Ag2SbAsS4 [P1] by r2SCAN+rVV10 -> unit cell volume (Z = 1) 173.2 Å³
Cs2RbAlCl6 [Fm-3m] by rev-vdW-DF2 -> unit cell volume (Z = 4) 1266 Å³
CaMgTe2 [P4/mmm] by TM -> volume of the unit cell 116.0 Å³, number of formula units Z 1
RbF2 [I4/mmm] by DFT (PBEsol) -> unit cell volume (Z = 2) 111.0 Å³
CsCl-type TmCd [Pm-3m] by r2SCAN0 -> cell volume V (Z = 1) 49.34 Å³, volume per atom 24.67 Å³
BaPt2As [I-42d] by HISS -> unit-cell volume (16 atoms) 441.1 Å³
HfSnSe2Te2 [C2/m] by PET-MAD-S 1.6 (machine-learned potential) (remark: doubtful: it relaxed to a cell whose proportions differ from the given one's by over 8%) -> unit cell volume (Z = 2) 368.2 Å³
ordered Nb0.75Ta0.25 [Fm-3m] by r2SCAN+SOC -> cell volume 288.3 Å³, number of atoms in the cell 16
SrZrO2Se [P4mm] by DFT (PBEsol) -> conventional cell volume 95.08 Å³, number of atoms in the cell 5, volume per atom 19.02 Å³
GaHfS3 [P-3m1] by r2SCAN+rVV10 -> cell volume V (20 atoms) 441.4 Å³, volume per atom 22.07 Å³
BeHgPbSe4 [C2] by r2SCAN meta-GGA -> unit-cell volume 379.5 Å³, number of formula units Z 2
Fe4Ir2InSi [P-4m2] by r2SCAN meta-GGA -> unit cell volume 107.7 Å³, number of atoms in the cell 8
TaVC2 [R-3m] by PET-OMat-S (machine-learned potential) -> unit cell volume (hexagonal axes) 122.3 Å³, number of formula units Z 3
chromium disulfide (CrS2) [Fd-3m] by DFT (PBEsol) -> unit cell volume (Z = 16) 804.1 Å³, volume per atom 16.75 Å³
RuCu3 [Pm-3m] by SCAN+rVV10 -> volume of the unit cell 47.61 Å³, number of formula units Z 1
La3SbBiAs [C2/c] by GAM -> unit cell volume 855.8 Å³, number of formula units Z 4